First-principles data

1. CaAg2O4 in I41/a: SevenNet-l3i5 (machine-learned potential) cell volume (28 atoms) 372.9 Å³
2. CdI2-type TiCl2: r2SCAN+U+rVV10 (remark: it relaxed far from the starting structure) cell volume (Z = 1) 68.85 Å³
3. monoclinic K4Sn3Si9P12 in Pm: GGA-PBE cell volume 702.4 Å³, number of atoms in the cell 28, volume per atom 25.08 Å³
4. cubic Co in Fd-3m: GGA-PBE cell volume 274.9 Å³, number of atoms in the cell 24, volume per atom 11.46 Å³